DFT results

## tetragonal YCoGa3Ge [I4mm, tetragonal]
isotropic Eliashberg theory in r²SCAN results
Tc (isotropic Migdal–Eliashberg): 0.0 K

## cubic TaNb3C4 [Pm-3m, cubic]
isotropic Eliashberg theory in r²SCAN results
Tc (isotropic Migdal–Eliashberg): 15.1 K